First-principles data

crystal	symmetry	functional	remark	result
Y₃Sc₂Al₃O₁₂ garnet	-	SCAN	-	cell volume V 1867 Å³; number of formula units Z 8
FeBi₃Sr₂O₁₂	P3̄1m, no. 162	HSE06 hybrid DFT	-	cell volume V 542.2 Å³; number of formula units Z 2
AgPt₂Hf	P4/mmm, no. 123	r2SCAN meta-GGA	-	cell volume V 67.88 Å³; number of formula units Z 1
bismuth ferrite	Pcca, no. 54	r2SCAN+U	-	cell volume V 286.8 Å³; number of formula units Z 4
Zn₂CdMgTe₄	P3m1, no. 156	HSE06 hybrid DFT	-	cell volume V 253.6 Å³; number of formula units Z 1; volume per atom 31.70 Å³
MgPdNiIn	F-43m	DFT-LDA	-	cell volume V (16 atoms) 236.4 Å³
LuAuGe	P63mc	r2SCAN meta-GGA	-	cell volume V (6 atoms) 120.1 Å³; volume per atom 20.01 Å³
InAgSiS₄	I4̄, no. 82	r2SCAN+rVV10	-	cell volume V 330.7 Å³; number of formula units Z 2
MnNiSi2	P21	r2SCAN meta-GGA	-	cell volume V 90.08 Å³; number of formula units Z 2; volume per atom 11.26 Å³
ZnCdO₂	P3m1, no. 156	DFT (PBEsol)	-	cell volume V 111.6 Å³; number of formula units Z 2
InAlS2Se	Cmc21	rev-vdW-DF2	-	cell volume V (20 atoms) 471.0 Å³; volume per atom 23.55 Å³
NiMo₃B₃	Cmcm, no. 63	r2SCAN meta-GGA	-	cell volume V (28 atoms) 286.7 Å³
CdPt₃	P4/mmm, no. 123	BEEF-vdW	-	cell volume V (4 atoms) 67.60 Å³
WCrN₂	R3̄m, no. 166	PET-OMat-S (machine-learned potential)	not the ground state	cell volume V (hexagonal axes) 113.9 Å³; number of atoms in the cell 12
Mo₂Ti₂Zr	I4/mmm, no. 139	DFT-LDA	-	cell volume V 162.7 Å³; number of atoms in the cell 10; volume per atom 16.27 Å³
AlB₈	C2/m, no. 12	r2SCAN meta-GGA	-	cell volume V (Z = 14) 997.9 Å³
LiSrSbS3	P21/c	r2SCAN meta-GGA	-	cell volume V 593.3 Å³; number of atoms in the cell 24; volume per atom 24.72 Å³
VCuAuAgTe₄	P222, no. 16	HSE06 hybrid DFT	-	cell volume V 244.2 Å³; number of atoms in the cell 8; volume per atom 30.53 Å³
TcMoCl₇	C2/m, no. 12	r2SCAN+rVV10	-	cell volume V 835.6 Å³; number of formula units Z 4; volume per atom 23.21 Å³
Ti2Sn	P63/mmc	DFT (PBEsol)	-	cell volume V 106.2 Å³; number of formula units Z 2
WS3	P4/nmm	GFN1-xTB (tight binding)	doubtful: it relaxed to a cell whose proportions differ from the given one's by over 8%	cell volume V 215.4 Å³; number of atoms in the cell 8
GeYInSe4	I-4m2	DFT (PBE)	-	cell volume V 368.7 Å³; number of formula units Z 2
TaScS₄	P2/m, no. 10	DFT-LDA	-	cell volume V 116.2 Å³; number of atoms in the cell 6
Rh₅B₄	P6₃/mmc, no. 194	r2SCAN meta-GGA	-	cell volume V (18 atoms) 193.5 Å³
Mo₂WNb₃	Cm, no. 8	r2SCAN meta-GGA	-	cell volume V 200.8 Å³; number of atoms in the cell 12; volume per atom 16.73 Å³
SnCdSi₂O₇	C2, no. 5	DFT (PBEsol)	-	cell volume V 264.4 Å³; number of formula units Z 2
enargite-type copper thiophosphate	-	rVV10	-	cell volume V (16 atoms) 286.7 Å³
α-tin monosulfide	Pnma, no. 62	HSE06+D3	-	cell volume V 184.5 Å³; number of formula units Z 4
α′-FeCo	-	r2SCAN meta-GGA	-	cell volume V (Z = 1) 22.90 Å³
SnIn₂PbO₆	R3̄, no. 148	r2SCAN meta-GGA	-	cell volume V (hexagonal axes, Z = 3) 475.8 Å³
PbTa₃HfB₄	Immm, no. 71	r2SCAN meta-GGA	-	cell volume V (36 atoms) 490.7 Å³
Ta3Tl2S6	R32	r2SCAN meta-GGA	-	cell volume V (hexagonal axes, Z = 3) 719.3 Å³